PtNaSeS in C2/m; r2SCAN+rVV10; unit cell volume 310.7 Å³; number of formula units Z 4
SnRh in P6/mmm; r²SCAN; unit cell volume 116.4 Å³; number of atoms in the cell 6
Sc3Y2N5 in Immm; PET-OMat-S (machine-learned potential); unit cell volume 257.2 Å³; number of formula units Z 2
Pb3BaO in P4/nmm; r²SCAN; unit cell volume (10 atoms) 273.4 Å³